β-Al0.25Ga1.75O3/β-Al0.75Ga1.25O3 on β-Ga2O3(−201) by a dielectric-dependent hybrid + SOC (remark: this method failed a lab check: barrier for holes) → hole barrier from the first layer into the second 0.083 eV
In<sub>x</sub>Al<sub>1−x</sub>P (x = 0.5625)/AlAs<sub>1−x</sub>P<sub>x</sub> (x = 0.125), coherently strained to (001)-oriented In<sub>0.5625</sub>Al<sub>0.4375</sub>P by HSE06 + SOC → hole barrier from the first layer into the second -0.153 eV, theoretical first layer's gap 2.185 eV, theoretical second layer's gap 1.889 eV